PtTiY (P-62m) was studied in GGA-PBEsol, where its unit cell volume equals 179.7 Å³ and its number of atoms in the cell equals 9.

Ni7HfAs2 (I4/mmm) was studied in PET-OMAD-S (machine-learned potential), where its volume of the conventional unit cell equals 257.7 Å³, its number of formula units Z equals 2 and its volume per atom equals 12.88 Å³.

Within r²SCAN, GaB2N2P (P3m1) is found to have a volume of the conventional unit cell (Z = 2) of 117.1 Å³.

Within GGA-PBE, Sr6Sn2NF (Fm-3m) is found to have a unit cell volume (Z = 4) of 1158 Å³ and a volume per atom of 28.94 Å³.

IrPd3 (P6_3/mmc) was studied in r²SCAN, where its cell volume (8 atoms) equals 118.3 Å³.

Within r²SCAN, TiCaSb2 (R-3m) is found to have a volume of the unit cell (hexagonal axes, Z = 3) of 316.9 Å³.

dimagnesium stannide (Mg2Sn) (P-62m) was studied in DFT-LDA, where its cell volume V (6 atoms) equals 133.8 Å³ and its volume per atom equals 22.30 Å³.

TaGa2O5 (P1) was studied in r²SCAN, where its unit cell volume equals 752.0 Å³ and its number of atoms in the cell equals 64.

Within r²SCAN+rVV10, Ba3SbI3 (Pm-3m) is found to have a unit-cell volume (Z = 1) of 339.8 Å³ and a volume per atom of 48.54 Å³.

Within r²SCAN, Mg2CdAs2 (Ibca) is found to have a unit-cell volume of 1942 Å³ and a number of atoms in the cell of 80.

Cu3Pt (I4/mmm) was studied in MEAM (force field), where its unit cell volume equals 203.2 Å³ and its number of atoms in the cell equals 16.

Al2GaPAs2 (P3m1) was studied in GGA-PBE, where its unit cell volume equals 135.9 Å³ and its number of formula units Z equals 1.

Within r²SCAN, Nb4TiC4 (C2/m) is found to have a conventional cell volume of 217.3 Å³, a number of atoms in the cell of 18 and a volume per atom of 12.07 Å³.

CdSr2O2ClBr (I4mm) was studied in PBEsol+D3, where its volume of the unit cell (14 atoms) equals 279.9 Å³ and its volume per atom equals 19.99 Å³.

La4N2O3 (C2/m) was studied in SevenNet-0+D3(BJ) (machine-learned potential), where its cell volume V (18 atoms) equals 342.8 Å³.

FeCo3 (Pmm2) was studied in GGA-PBE, where its volume of the conventional unit cell equals 44.49 Å³ and its number of formula units Z equals 1.